Task: estimate the r2SCANh result for SrMg40Zn7N32 [Imm2].
Answer: net magnetic moment 0.00 μB/formula unit

Task: estimate the DFT-PBE result for Ni₅Co₃Al₈ [Pmmm, orthorhombic] (remark: another spin order may be lower).
Answer: net magnetic moment 1.60 μB/formula unit